crystal & space group & system & theory & result \\
\hline
Ba$_{2}$MgFe$_{2}$B$_{2}$P$_{4}$O$_{18}$ & #1 & - & r2SCAN+U & modulus of rigidity (G) 47.2 GPa; E 122 GPa; transverse contraction ratio 0.29; D$_{calc}$ 3.99 g/cm^3; K 93.7 GPa; universal elastic anisotropy index 0.53 \\
Mg3ZnIn & C2/m & (001) surface, 9.3 Å film & PET-OMat-S (machine-learned potential) & surface energy σ 0.47 J/m2 \\
ScTaFeRu intermetallic & #99 & - & DFT (r2SCAN) & modulus of rigidity (G) 95.7 GPa; E 243 GPa; transverse contraction ratio 0.27; D$_{calc}$ 10.3 g/cm^3; K 174 GPa; universal elastic anisotropy index 0.32 \\
niobium nickel arsenide Nb$_{6}$NiAs$_{2}$ & #189 & - & DFT (r2SCAN) & absorption cross section per unit volume of a small sphere in water from 400 to 700 nm 11 μm²/μm³; absorption cross section per unit volume of a small sphere in water from 700 to 1350 nm 4.2 μm²/μm³ \\